First-principles data

Y6BiAs2Se3 [C2/m] by r2SCAN+rVV10 => imaginary part of the interband dielectric function at 3 eV 7.3, imaginary part of the interband dielectric function at 5 eV 8.4
rhombohedral FeIr2Al4 [No. 166] by DFT-r2SCAN => imaginary part of the interband dielectric function at 0.5 eV 43, imaginary part of the interband dielectric function at 0.75 eV 41, imaginary part of the interband dielectric function at 1 eV 30, imaginary part of the interband dielectric function at 1.25 eV 32, imaginary part of the interband dielectric function at 1.5 eV 29, imaginary part of the interband dielectric function at 2 eV 16
tetragonal Rh2TiSb [No. 139] by DFT-r2SCAN => imaginary part of the interband dielectric function at 3 eV 24, imaginary part of the interband dielectric function at 5 eV 8.0
tetragonal Y2ScZnO [No. 123] by DFT-r2SCAN => imaginary part of the interband dielectric function at 0.5 eV 10, imaginary part of the interband dielectric function at 0.75 eV 12, imaginary part of the interband dielectric function at 1 eV 17, imaginary part of the interband dielectric function at 1.25 eV 22, imaginary part of the interband dielectric function at 1.5 eV 24, imaginary part of the interband dielectric function at 2 eV 22
orthorhombic Ba2InGa3 [No. 69] by DFT-r2SCAN => imaginary part of the interband dielectric function at 3 eV 12, imaginary part of the interband dielectric function at 5 eV 7.9
Pd4Pt2Zn [C2/m] by DFT-r2SCAN => imaginary part of the interband dielectric function at 0.5 eV 178, imaginary part of the interband dielectric function at 0.75 eV 100, imaginary part of the interband dielectric function at 1 eV 69, imaginary part of the interband dielectric function at 1.25 eV 46, imaginary part of the interband dielectric function at 1.5 eV 35, imaginary part of the interband dielectric function at 2 eV 20
hexagonal Cu2Sn3 [No. 194] by DFT-r2SCAN => imaginary part of the interband dielectric function at 0.5 eV 125, imaginary part of the interband dielectric function at 0.75 eV 88, imaginary part of the interband dielectric function at 1 eV 61, imaginary part of the interband dielectric function at 1.25 eV 38, imaginary part of the interband dielectric function at 1.5 eV 34, imaginary part of the interband dielectric function at 2 eV 20
tetragonal Cr2AlSi3 [No. 99] by DFT-r2SCAN => imaginary part of the interband dielectric function at 0.5 eV 19, imaginary part of the interband dielectric function at 0.75 eV 13, imaginary part of the interband dielectric function at 1 eV 8.9, imaginary part of the interband dielectric function at 1.25 eV 8.8, imaginary part of the interband dielectric function at 1.5 eV 8.5, imaginary part of the interband dielectric function at 2 eV 11